DFT results

| crystal | space group | case | method | remark | result |
|---|---|---|---|---|---|
| Ca2(Se2O5)(SeO3) | #2 | vacant O site, crystallographic site 2i, (x, y, z) = (0.25, 0.07, 0.96) | r²SCAN with HSE06 band edges | further charges may be stable | unpaired electrons (charge +2) 0.00; unpaired electrons (charge +1) 1; unpaired electrons (charge 0) 0.00 |
| La2AcPo3 | P-3m1 | - | r2SCAN | - | bulk modulus 50 GPa |
| C7H4Br2Se | #11 | - | HSE06+D3(BJ) | - | volume 14.2 Å³ per atom |
| HfNbCSn | #186 | - | MACE-MPA-0 (machine-learned potential) | - | volume 16.8 Å³ per atom |
| Sr6Bi2Ga12O27 | #146 | - | r2SCAN | - | energy above hull 0.0 meV/atom; cohesive energy 5.03 eV/atom; density 5.33 g/cm³; formation energy with spin-orbit coupling -2.330 eV/atom |
| CdHgS2 | #160 | at p = 1.5 GPa | r2SCAN | - | theoretical smallest direct gap 0.481 eV |
| LaCuNb2O7Br | #123 | - | r²SCAN shifted to the HSE06 gap | - | theoretical onset above band gap 0.06 eV; onset of direct absorption at 10 per μm 2.38 eV; direct absorption at 589 nm 6.2 per μm; efficiency of an ideal solar cell 0.5 μm thick by direct absorption 24.2 % |
| CuCrS2 | #194 | - | PBEsol | - | mean electron mass 0.73 electron masses |